DFT results

With LDA, we obtain for tetragonal Pb2SSe in P4mm a unit-cell volume of 104.8 Å³ and a number of formula units Z of 1. With r²SCAN+D3(BJ), we obtain for monoclinic GeTe2 in P2_1/c a unit-cell volume of 401.4 Å³ and a number of formula units Z of 4. With r²SCAN+D4, we obtain for monoclinic ordered Cd0.5Zn0.5O2H2 in Pm a unit-cell volume (10 atoms) of 87.50 Å³ and a volume per atom of 8.750 Å³. With HSE06, we obtain for cubic Ir2HgGa in Fm-3m a unit-cell volume of 248.9 Å³ and a number of formula units Z of 4. With SevenNet-l3i5 (machine-learned potential), we obtain for Sr2Mn2OTe2F2 in I4/mmm a unit-cell volume of 372.1 Å³, a number of atoms in the cell of 18 and a volume per atom of 20.67 Å³. With GFN1-xTB (tight binding), we obtain for In2Ga2As3Sb in P3m1 a unit-cell volume of 212.7 Å³, a number of atoms in the cell of 8 and a volume per atom of 26.59 Å³. Calculations on orthorhombic Y2P4O13 in C222_1 with r²SCAN yield a unit-cell volume (Z = 4) of 1050 Å³. With r²SCAN, we obtain for orthorhombic Li5CrCl8 in Cmmm a unit-cell volume of 530.9 Å³, a number of formula units Z of 2 and a volume per atom of 18.96 Å³. Calculations on W2Au3Zn in P4/mmm with LDA yield a unit-cell volume (Z = 1) of 92.26 Å³. With r²SCAN, we obtain for orthorhombic YAgTiS4 in Imma a unit-cell volume (Z = 4) of 618.7 Å³. Calculations on monoclinic KFeN2 in C2/c with r²SCAN yield a unit-cell volume (Z = 4) of 266.7 Å³ and a volume per atom of 16.67 Å³. Calculations on LiLa2RuO6 in P21/c with PBEsol yield a unit-cell volume (20 atoms) of 240.8 Å³ and a volume per atom of 12.04 Å³.